First-principles data

H$_{2}$LiNSr$_{2}$ in Pnma, mobile holes (h⁺) by r2SCAN + SOC (remark: The holes are so heavy that they may hop rather than move in bands, which the calculation assumes) -> Seebeck coefficient at 300 K (doping 1e+18 per cm³) 842 μV/K, Seebeck coefficient at 300 K (doping 1e+19 per cm³) 643 μV/K, Seebeck coefficient at 300 K (doping 1e+20 per cm³) 445 μV/K, Seebeck coefficient at 300 K (doping 1e+21 per cm³) 244 μV/K
LaNiO$_{6}$Po in C2 by r2SCAN+U -> volume 13.9 Å³ per atom
ethylenediammonium tetrachlorocadmate in P2$_{1}$/c by r2SCAN+rVV10 -> rms displacement at 298 K (Cd, a) 0.134 Å, rms displacement at 298 K (Cd, b) 0.133 Å, rms displacement at 298 K (Cd, c) 0.130 Å, rms displacement at 298 K (C, a) 0.154 Å, rms displacement at 298 K (C, b) 0.171 Å, rms displacement at 298 K (C, c) 0.180 Å
21H-SiC in P3m1 by r²SCAN -> electron mass (in the ab plane) 0.32 m_e [measured: SiC (4H, P63mc): electron mass = 0.42 m_e (in the basal plane, axially averaged analysis, ODCR)]
BiInPd$_{2}$Zr$_{2}$ in I$\bar{4}$2d by r2SCAN + SOC (remark: The undoped crystal's own electrons and holes change the coefficient by 10 μV/K or more up to 10¹⁹ per cm³ at 600 K and up to 10²⁰ at 900 K, and the second set's often at heavier doping and lower temperature too. Those values, of which some even have their sign reversed, hang on the gap, and on giving electrons and holes the same relaxation time. HSE06 gives these bands a gap of 0.56 eV) -> undoped Seebeck coefficient (a, 300 K) -196 μV/K, undoped Seebeck coefficient (a, 600 K) -117 μV/K, undoped Seebeck coefficient (a, 900 K) -102 μV/K, undoped Seebeck coefficient (c, 300 K) -276 μV/K, undoped Seebeck coefficient (c, 600 K) -190 μV/K, undoped Seebeck coefficient (c, 900 K) -158 μV/K
V3WRu2 in P4/mmm by r²SCAN -> states at Fermi level with spin-orbit coupling 0.73 per eV per atom, cohesive energy with spin-orbit coupling 5.88 eV/atom
Nb4GeB in P4/mcc by r²SCAN -> shear modulus 126 GPa, Young's modulus 314 GPa, Poisson ratio 0.25, density 8.20 g/cm³, hydrostatic bulk modulus 206 GPa, universal anisotropy index 0.12
Ag7CuGe4Se4S8 in P1 by r2SCANh -> calculated band gap 1.41 eV